Calculated properties

Crystal & Symmetry & System & experiment & Functional & Remark & Result \\
\hline
BaZr2Se4 & Cmcm & - & - & r2SCAN+rVV10 & - & interband contribution to ε$_{2}$ at 3 eV 5.9; interband contribution to ε$_{2}$ at 5 eV 8.4 \\
SiGe(110) with a Bi overlayer & - & - & - & r2SCAN with HSE06 band edges & - & electron Schottky barrier 0.737 eV; hole Schottky barrier 0.297 eV \\
monoclinic NaRaScSi$_{2}$O$_{7}$ & P2$_{1}$/m, No. 11 & - & - & r2SCAN meta-GGA & - & effective electron mass at 8° to the ab-plane normal 0.46 m_e; m$_{e}$* along b 0.52 m_e; effective mass of electrons at an angle of 8° to the crystallographic a axis 0.53 m_e \\
monoclinic Au$_{2}$InGa$_{2}$ & P2$_{1}$/m, No. 11 & - & - & r2SCAN meta-GGA & - & product of resistivity and electron mean free path along the least favourable axis 20.5 ×10⁻¹⁶ Ω m² \\
trigonal La$_{6}$MgGe$_{2}$Se$_{14}$ & P3, No. 143 & - & - & r2SCAN+rVV10 and r2SCAN & signs depend on the cell's orientation & piezoelectric coefficient d$_{11}$ 0.1 pC/N; piezoelectric coefficient d$_{14}$ 0.6 pC/N; piezoelectric coefficient d$_{15}$ 5.9 pC/N; piezoelectric coefficient d$_{22}$ -0.5 pC/N; piezoelectric coefficient d$_{31}$ 8.6 pC/N; piezoelectric coefficient d$_{33}$ -15.4 pC/N \\
Sr4RhAu & P4/mmm & - & - & r2SCAN meta-GGA & - & Sr 4d partial density of states at the Fermi level per eV per Sr atom 0.18; Rh 4d partial density of states at the Fermi level per eV per Rh atom 0.083; Au 5d partial density of states at the Fermi level per eV per Au atom 0.008 \\
monoclinic Fe$_{5}$Si$_{3}$O$_{12}$ & Cc, No. 9 & - & - & r2SCAN+U and HSE06 & signs depend on the cell's orientation & e$_{31}$ -0.03 C/m2; e$_{32}$ 0.07 C/m2; e$_{33}$ -0.03 C/m2; e$_{35}$ 0.05 C/m2 \\
β-V2O5 & P21/m & - & V2O5 (Pmmn): bulk modulus 50 GPa & r2SCAN+rVV10 & - & incompressibility 65 GPa \\
hexagonal close-packed nickel & - & biaxially strained by -3% in the (10-10) plane, cell otherwise fixed & - & MEAM (force field) & without LO-TO splitting & top zone-centre optical mode 359 cm-1 \\
monoclinic Mg$_{3}$ZnGa & C2/m, No. 12 & - & - & r2SCAN meta-GGA & - & ratio of absorption cross-section to particle volume for a small sphere suspended in water at wavelengths of 400 to 700 nm 7.5 μm²/μm³; ratio of absorption cross-section to particle volume for a small sphere suspended in water at wavelengths of 700 to 1350 nm 3.1 μm²/μm³ \\
monoclinic CsSnH & P2$_{1}$/m, No. 11 & - & - & r2SCAN+rVV10 & - & effective mass of holes in the b direction 0.92 m_e; m$_{h}$* (10° from a*) 1.3 m_e; hole effective mass at 10° from the c axis 3.3 m_e \\
tetragonal Y$_{2}$Ir$_{5}$InSi$_{2}$ & P4/mbm, No. 127 & - & - & r2SCAN meta-GGA & - & heat of formation -0.90 eV per atom \\
NaIrO3 & Cmcm & - & - & HSE06 hybrid DFT & - & theoretical E$_{g}$ (with SOC) 0.62 eV; theoretical lowest direct bandgap including spin-orbit interaction 0.91 eV \\
orthorhombic MgZr$_{2}$O$_{5}$ & Cmcm, No. 63 & - & - & r2SCAN meta-GGA & - & lowest ω$_{opt}$(Γ) (< 0 if imaginary) 83.06 cm-1; lattice thermal conductivity at 300 K, averaged over x, y and z 9.454 W/m·K; orientation-averaged phonon thermal conductivity at 300 K for isotopically pure material 9.520 W/m·K \\
hexagonal Sr$_{3}$GaN$_{3}$(0001)/β-PbF$_{2}$(111) interface & - & - & - & r2SCAN+rVV10 & - & W$_{sep}$ 1.37 J/m2; minimum distance across the interface d$_{min}$ 2.43 Å; potential step due to the interface dipole -0.810 eV \\
hexagonal Hf$_{3}$C$_{2}$S & P6$_{3}$/mmc, No. 194 & - & - & r2SCAN meta-GGA & - & Hf 5d partial density of states at the Fermi level per eV per Hf atom 0.25; C 2p partial density of states at the Fermi level per eV per C atom 0.033; S 3p partial density of states at the Fermi level per eV per S atom 0.025 \\